DFT results

Na2CoCl4 [Pnma]
functional: r2SCAN+U
isochoric heat capacity (50 K): 62.3 J/(mol K)
isochoric heat capacity (100 K): 116.9 J/(mol K)
isochoric heat capacity (200 K): 154.7 J/(mol K)
isochoric heat capacity (298 K): 164.5 J/(mol K)
isochoric heat capacity (600 K): 172.2 J/(mol K)
isochoric heat capacity (1000 K): 173.6 J/(mol K)

tetragonal InCo₃Sc₄ [P4/mmm, #123]
functional: r2SCAN
energy above hull: 1 meV/atom
cohesive energy: 4.47 eV/atom
states at Fermi level: 0.29 per eV per atom
unenhanced Sommerfeld coefficient: 5.44 mJ/(mol K²)
density: 5.64 g/cm³

tetragonal Pd₂FeSc₃ [P4/mmm, #123]
functional: r2SCAN
energy above hull: 68 meV/atom
cohesive energy: 4.75 eV/atom
states at Fermi level: 0.75 per eV per atom
unenhanced Sommerfeld coefficient: 10.68 mJ/(mol K²)
density: 6.44 g/cm³

orthorhombic Al₄Cu₂Rh [Cmmm, #65]
functional: PBEsol
lowest optical phonon at the zone centre (negative if imaginary): 100.3 cm⁻¹
mean linear thermal expansion coefficient at 300 K: 11.00 10⁻⁶/K
mean Grüneisen parameter at 300 K: 1.725
heat capacity at constant pressure at 300 K: 161.00 J/(mol K)
entropy at 298.15 K: 186.76 J/(mol K)

hexagonal Ni₅Ir [P6̄2m, #189], under 16 GPa
functional: PBEsol+DMFT
electronic heat capacity coefficient γ: 45.720 mJ/(mol K²)

trigonal In₂V₃HfC₂ [P3m1, #156]
functional: r2SCAN
energy above hull: 54 meV/atom
cohesive energy: 5.54 eV/atom
states at Fermi level: 0.53 per eV per atom
unenhanced Sommerfeld coefficient: 10.00 mJ/(mol K²)
density: 8.42 g/cm³
formation energy with spin-orbit coupling: -0.489 eV/atom

tetragonal ScLaGe [I4/mmm, #139]
functional: r2SCAN
vibrational entropy (50 K): 13.2 J/(mol K)
vibrational entropy (100 K): 42.6 J/(mol K)
vibrational entropy (200 K): 86.4 J/(mol K)
vibrational entropy (298 K): 114.6 J/(mol K)
vibrational entropy (600 K): 165.9 J/(mol K)
vibrational entropy (1000 K): 204.0 J/(mol K)

monoclinic GaLiI₃ [P2₁/m, #11]
functional: r2SCAN+rVV10
vibrational entropy (50 K): 51.5 J/(mol K)
vibrational entropy (100 K): 108.5 J/(mol K)
vibrational entropy (200 K): 183.0 J/(mol K)
vibrational entropy (298 K): 230.5 J/(mol K)
vibrational entropy (600 K): 316.0 J/(mol K)
vibrational entropy (1000 K): 379.5 J/(mol K)

Gd3ZrO [Pm-3m]
functional: r2SCAN
energy above hull: 122 meV/atom
cohesive energy: 5.24 eV/atom
states at Fermi level: 0.86 per eV per atom
unenhanced Sommerfeld coefficient: 10.15 mJ/(mol K²)
density: 8.14 g/cm³

tetragonal AuCsO [I4/mmm, #139]
functional: r2SCAN+rVV10
vibrational entropy (50 K): 27.3 J/(mol K)
vibrational entropy (100 K): 57.3 J/(mol K)
vibrational entropy (200 K): 95.4 J/(mol K)
vibrational entropy (298 K): 120.9 J/(mol K)
vibrational entropy (600 K): 169.8 J/(mol K)
vibrational entropy (1000 K): 207.3 J/(mol K)

SmPtP [P-6m2]
functional: r2SCAN
remark: 4f levels left out
energy above hull: 0.0 meV/atom
states at Fermi level: 0.43 per eV per atom
unenhanced Sommerfeld coefficient: 3.03 mJ/(mol K²)
density: 10.53 g/cm³
formation energy with spin-orbit coupling: -1.502 eV/atom

monoclinic Ra₄AsBr₄ [C2/m, #12]
functional: r2SCAN+rVV10
energy above hull: 92 meV/atom
cohesive energy: 3.69 eV/atom
states at Fermi level: 0.42 per eV per atom
unenhanced Sommerfeld coefficient: 8.82 mJ/(mol K²)
density: 5.43 g/cm³
formation energy with spin-orbit coupling: -1.940 eV/atom

orthorhombic CoVGe [Pnma, #62], (100) plane strained biaxially by +2%
functional: PBEsol+DMFT
electronic heat capacity coefficient γ: 5.013 mJ/(mol K²)

monoclinic Pd₂Sr₃As₄ [C2/m, #12]
functional: r2SCAN
energy above hull: 7 meV/atom
cohesive energy: 3.83 eV/atom
states at Fermi level: 0.43 per eV per atom
unenhanced Sommerfeld coefficient: 9.09 mJ/(mol K²)
density: 5.98 g/cm³

YMgSn [P-62m]
functional: r2SCAN
energy above hull: 70 meV/atom
cohesive energy: 3.64 eV/atom
states at Fermi level: 0.46 per eV per atom
unenhanced Sommerfeld coefficient: 3.24 mJ/(mol K²)
density: 5.04 g/cm³
formation energy with spin-orbit coupling: -0.610 eV/atom

hexagonal Au₃CuNi₈ [P6̄m2, #187]
functional: PBEsol+DMFT
electronic heat capacity coefficient γ: 162.7 mJ/(mol K²)

monoclinic Ga₂Zn₂Cu₂Sc [C2/m, #12]
functional: r2SCAN
energy above hull: 101 meV/atom
cohesive energy: 3.17 eV/atom
states at Fermi level: 0.27 per eV per atom
unenhanced Sommerfeld coefficient: 4.48 mJ/(mol K²)
density: 6.95 g/cm³

rhombohedral Al₂Zn₃Te₆ [R3, #146]
functional: r2SCAN+rVV10
isochoric heat capacity (50 K): 112 J/(mol K)
isochoric heat capacity (100 K): 190 J/(mol K)
isochoric heat capacity (200 K): 244 J/(mol K)
isochoric heat capacity (298 K): 260 J/(mol K)
isochoric heat capacity (600 K): 271 J/(mol K)
isochoric heat capacity (1000 K): 273 J/(mol K)

tetragonal Zn₃Pd₁₂Mn [P4/mmm, #123]
functional: r2SCAN
energy above hull: 39 meV/atom
cohesive energy: 3.88 eV/atom
states at Fermi level: 0.98 per eV per atom
unenhanced Sommerfeld coefficient: 36.8 mJ/(mol K²)
density: 10.87 g/cm³

tetragonal MgCa₂Ba [P4mm, #99]
functional: r2SCAN
energy above hull: 31 meV/atom
cohesive energy: 2.00 eV/atom
states at Fermi level: 0.92 per eV per atom
unenhanced Sommerfeld coefficient: 8.68 mJ/(mol K²)
density: 2.36 g/cm³

MgNi2O4 [I41/a]
functional: r2SCAN+U
vibrational entropy (50 K): 2.8 J/(mol K)
vibrational entropy (100 K): 16.1 J/(mol K)
vibrational entropy (200 K): 59.5 J/(mol K)
vibrational entropy (298 K): 103.6 J/(mol K)
vibrational entropy (600 K): 205.8 J/(mol K)
vibrational entropy (1000 K): 289.8 J/(mol K)

rhombohedral Al₂Co₃ [R3̄m, #166]
functional: PBEsol+DMFT
electronic heat capacity coefficient γ: 47.210 mJ/(mol K²)

orthorhombic PdY₃O [Cmcm, #63]
functional: r2SCAN
energy above hull: 59 meV/atom
cohesive energy: 5.47 eV/atom
states at Fermi level: 0.73 per eV per atom
unenhanced Sommerfeld coefficient: 8.60 mJ/(mol K²)
density: 6.22 g/cm³

orthorhombic ZnPd₅Fe₂ [Pbam, #55]
functional: r2SCAN
energy above hull: 3 meV/atom
cohesive energy: 4.18 eV/atom
states at Fermi level: 0.39 per eV per atom
unenhanced Sommerfeld coefficient: 7.36 mJ/(mol K²)
density: 10.39 g/cm³

tetragonal ZnLa₂As₄ [P4̄m2, #115]
functional: r2SCAN
energy above hull: 63 meV/atom
cohesive energy: 4.06 eV/atom
states at Fermi level: 0.26 per eV per atom
unenhanced Sommerfeld coefficient: 4.27 mJ/(mol K²)
density: 6.36 g/cm³

orthorhombic Ga₄RuCo₃ [Pmmm, #47]
functional: r2SCAN
energy above hull: 28 meV/atom
cohesive energy: 4.21 eV/atom
states at Fermi level: 0.25 per eV per atom
unenhanced Sommerfeld coefficient: 4.80 mJ/(mol K²)
density: 9.46 g/cm³

tetragonal BeMgSi₂As₄ [I4̄, #82]
functional: r2SCAN
mean linear thermal expansion coefficient at 300 K: 5.054 10⁻⁶/K
mean Grüneisen parameter at 300 K: 0.668
heat capacity at constant pressure at 300 K: 172.00 J/(mol K)
entropy at 298.15 K: 204.80 J/(mol K)

hexagonal Mo₃Zr₄ [P6/mmm, #191]
functional: r2SCAN
energy above hull: 43 meV/atom
cohesive energy: 5.71 eV/atom
states at Fermi level: 0.98 per eV per atom
unenhanced Sommerfeld coefficient: 16.17 mJ/(mol K²)
density: 7.90 g/cm³

monoclinic PdH₂S₄O₁₄ [P2₁/c, #14]
functional: r2SCAN+rVV10
vibrational entropy (50 K): 40 J/(mol K)
vibrational entropy (100 K): 109 J/(mol K)
vibrational entropy (200 K): 237 J/(mol K)
vibrational entropy (298 K): 346 J/(mol K)
vibrational entropy (600 K): 605 J/(mol K)
vibrational entropy (1000 K): 836 J/(mol K)

monoclinic ZrK₂CsBr₈ [P2/m, #10]
functional: r2SCAN+rVV10
energy above hull: 118 meV/atom
cohesive energy: 3.33 eV/atom
states at Fermi level: 0.05 per eV per atom
unenhanced Sommerfeld coefficient: 1.4 mJ/(mol K²)
density: 3.39 g/cm³

rhombohedral SnPtPdBa [R3m, #160]
functional: r2SCAN
energy above hull: 30 meV/atom
cohesive energy: 4.55 eV/atom
states at Fermi level: 0.56 per eV per atom
unenhanced Sommerfeld coefficient: 5.28 mJ/(mol K²)
density: 8.94 g/cm³
formation energy with spin-orbit coupling: -0.762 eV/atom

LaYRh2In4 [Amm2]
functional: r2SCAN
energy above hull: 7 meV/atom
cohesive energy: 4.31 eV/atom
states at Fermi level: 0.44 per eV per atom
unenhanced Sommerfeld coefficient: 8.24 mJ/(mol K²)
density: 8.25 g/cm³